Simulation summary

With r²SCAN, we obtain for ScNb$_{3}$B$_{8}$ in #191 (plane: (0 0 1), along: 1 0 0) an ideal shear strength of the (001) planes along a of 40.1 GPa and a shear strain at the peak stress of 30 %.